crystal	space group	theory	remark	result
monoclinic Ba<sub>2</sub>N<sub>2</sub>F	C2/c	DFT (r2SCAN)	without LO-TO splitting	highest Γ-point phonon frequency 1313 cm⁻¹
tetragonal SrPt<sub>2</sub>Sb<sub>2</sub>	I4/mmm	DFT (r2SCAN)	-	reflectivity at 450 nm 54 %; reflectivity at 550 nm 59 %; reflectivity at 633 nm 52 %; reflectivity at 650 nm 51 %